Computed values

r2SCAN gives LuHfN in #156 a volumetric mass density of 12.18 g/cm3, an E_coh of 6.47 eV atom⁻¹ and a DOS at the Fermi level of 0.43 per eV per atom. PBEsol gives cubic distrontium silicide in #225 a volumetric mass density of 3.141 g/cm3, a mean nearest-neighbour (NN) spacing of 3.268 Å, a lattice parameter along the a axis of 7.548 Å and a ⟨d_NN⟩ (Sr site, 4-fold coordination) of 3.268 Å. PBE predicts that Zr3W2Ir3 in #193 has a volumetric mass density of 13.96 g/cm3, an E_compound − E_competing phases of 116 meV/atom, an E_coh of 7.72 eV atom⁻¹ and a DOS at the Fermi level of 0.65 per eV per atom. r2SCAN predicts that KCu2F7 in Immm has a volumetric mass density of 3.66 g/cm3, an E_compound − E_competing phases of 10 meV/atom and an E_coh of 3.46 eV atom⁻¹. r2SCAN predicts that tantalum oxynitride in #166 has a volumetric mass density of 11.49 g/cm3, an E_compound − E_competing phases of 305 meV/atom and an E_coh of 7.04 eV atom⁻¹. r2SCAN predicts that NaTl3Se4 in #97 has a volumetric mass density of 7.08 g/cm3, an E_compound − E_competing phases of 16 meV/atom and an E_coh of 2.70 eV atom⁻¹. r²SCAN+rVV10 gives CsRbSe in #129 a volumetric mass density of 3.63 g/cm3, an E_compound − E_competing phases of 12 meV/atom and an E_coh of 2.72 eV atom⁻¹. Experiment gives Al3BC3 (phase not stated) a density of 2.58 g/cm³ (ceramic). r2SCAN predicts that Al3BC3 in P63 has a volumetric mass density of 2.89 g/cm3, an E_compound − E_competing phases of 72 meV/atom and an E_coh of 5.84 eV atom⁻¹. r²SCAN+rVV10 gives MnGeTe2 in #6 a volumetric mass density of 6.27 g/cm3 and an E_coh of 3.41 eV atom⁻¹. r²SCAN+rVV10 gives NaSrPt2 in P-6m2 a volumetric mass density of 8.17 g/cm3, an E_compound − E_competing phases of 254 meV/atom, an E_coh of 4.27 eV atom⁻¹ and a DOS at the Fermi level of 0.49 per eV per atom. r2SCAN gives CaRu2Ga2 in #139 a volumetric mass density of 7.01 g/cm3, an E_coh of 4.37 eV atom⁻¹ and a DOS at the Fermi level of 0.58 per eV per atom. r2SCAN gives K2BiAuO4 in #12 a volumetric mass density of 6.52 g/cm3, an E_compound − E_competing phases of 106 meV/atom and an E_coh of 3.44 eV atom⁻¹. r2SCAN predicts that Si2BON3 in #167 has a volumetric mass density of 2.48 g/cm3, an E_compound − E_competing phases of 42 meV/atom and an E_coh of 6.34 eV atom⁻¹. PBE gives Co3Rh4Ga in #229 a volumetric mass density of 10.31 g/cm3, an E_compound − E_competing phases of 117 meV/atom, an E_coh of 5.12 eV atom⁻¹ and a DOS at the Fermi level of 1.42 per eV per atom. r2SCAN gives Sm2Ru2O7 pyrochlore a volumetric mass density of 7.49 g/cm3 and an E_compound − E_competing phases of -10 meV/atom. As measured, PtTe2 (P-3m1) has a density of 9.8 g/cm³ (CdI2 type, single crystal, slightly Pt-deficient, trace S, hydrostatic weighing). rev-vdW-DF2 gives 1T-platinum ditelluride a volumetric mass density of 9.93 g/cm3, an E_compound − E_competing phases of -74 meV/atom and a DOS at the Fermi level of 0.46 per eV per atom.